Calculated properties

rhombohedral La2Cu15Zn2 (R-3m, No. 166); r2SCAN meta-GGA; density of states at the Fermi level: 0.53 per eV per atom
La8CoIr2 (C2/m); r2SCAN meta-GGA; density of states at the Fermi level: 0.80 per eV per atom
orthorhombic Ni5Pt2Sb (Fmmm, No. 69); r2SCAN meta-GGA; density of states at the Fermi level: 1.16 per eV per atom
tetragonal GdCoOsSi2 (I-4m2, No. 119); r2SCAN meta-GGA; density of states at the Fermi level: 0.37 per eV per atom
tetragonal La2IrPtZn (P4/nmm, No. 129); r2SCAN meta-GGA; density of states at the Fermi level: 0.44 per eV per atom
tetragonal Sc2FePt3Si4 (P-4m2, No. 115); r2SCAN meta-GGA; density of states at the Fermi level: 0.46 per eV per atom
cubic Ni2Au (Fd-3m, No. 227); r2SCAN meta-GGA; density of states at the Fermi level: 0.81 per eV per atom
Ba4LaTi5O15 (C2/m); r2SCAN+U; density of states at the Fermi level: 0.14 per eV per atom
hexagonal IrPtZn4Ge2 (P-6m2, No. 187); r2SCAN meta-GGA; density of states at the Fermi level: 0.17 per eV per atom
tetragonal SrCuGaGe2 (I-4m2, No. 119); r2SCAN meta-GGA; density of states at the Fermi level: 0.18 per eV per atom
hexagonal Y6PdTe2 (P-62m, No. 189); r2SCAN+rVV10; density of states at the Fermi level: 0.84 per eV per atom
monoclinic Y6Si2Te3Se (C2/m, No. 12); r2SCAN+rVV10; density of states at the Fermi level: 0.35 per eV per atom